Task: estimate the DFT-r2SCAN result for Y2Pd5Au5 (C2/m).
Answer: number of electrons in occupied 4d states per Y atom 2.1, centre of gravity of the occupied Y 4d states with respect to the Fermi energy -3.52 eV, number of electrons in occupied 4d states per Pd atom 9.4, centre of gravity of the occupied Pd 4d states with respect to the Fermi energy -2.59 eV, number of electrons in occupied 5d states per Au atom 9.7 and centre of gravity of the occupied Au 5d states with respect to the Fermi energy -4.76 eV

Task: estimate the DFT-r2SCAN result for Lu2NS (R3m).
Answer: basal-plane ρλ 13.85 10⁻¹⁶ Ω m² and c-axis resistivity scaling figure of merit (ρ0λ) 44.94 10⁻¹⁶ Ω m²

Task: estimate the DFT-HSE06 result for a defect pair of a fluorine-for-oxygen substitution and an oxygen self-interstitial in ferroelectric orthorhombic hafnia (remark: F_O–O_i(-1) has rearranged away from the named sites; the host may rearrange around F_O–O_i(-3)).
Answer: trap level Et − Ev (-/3-) 5.49 eV and trap depth Ec − Et (-/3-) 0.59 eV

Task: estimate the r2SCAN+rVV10 shifted to the HSE06 gap result for C12H17NO4 (C2/c).
Answer: refractive index at 589 nm at 22° to the c axis 1.59, refractive index n along [010] at λ = 589 nm 1.65 and n(589 nm) at 64° from the a axis 1.78